Calculated properties

Formula, Symmetry, Theory, Result
TaPt2Se4STe, Cm, SevenNet-0 (machine-learned potential), conventional cell volume (18 atoms) 458.9 Å³
Ca3Ni4As4, Immm, r2SCAN, unit cell volume (Z = 2) 389.0 Å³